{"compound": "tetragonal K2CrH5", "space_group": "P4/mmm", "method": "DFT-r2SCAN", "atomic volume [Å^3/atom]": 16.0}
{"compound": "orthorhombic YInRh2O6", "space_group": "Pmc2_1", "method": "revTPSS", "calculated band gap [eV]": 1.14}
{"compound": "rhombohedral barium hexafluorohafnate", "space_group": "R-3m", "method": "DFT-PBEsol", "remark": "doubtful: two programs disagree under PBEsol", "frequency of the lowest Γ-point optical mode (negative values denote imaginary frequencies) [cm-1]": -44.44}
{"compound": "monoclinic Ba4AlVO8", "space_group": "Pc", "method": "DFT-r2SCAN", "compression modulus [GPa]": 67}